Q: What does r2SCAN+rVV10 give for BaCaZnAs2 in Cmc21?
A: The incompressibility is 50 GPa.

Task: estimate the r2SCAN+rVV10 result for Y4GaTe2S in P2/m.
Answer: incompressibility 69 GPa